Computed values

1. ScCl3 (R-3): r²SCAN+rVV10 electron effective mass 5.10 m0
2. tetragonal LaHgAsO (P4/nmm, No. 129): r2SCAN electron effective mass 0.22 m0
3. orthorhombic BaCaPb (Pnma, No. 62): r2SCAN electron effective mass 0.30 m0
4. trigonal RbK₃Ru₂O₈ (P-3m1, No. 164): r2SCAN electron effective mass 6.30 m0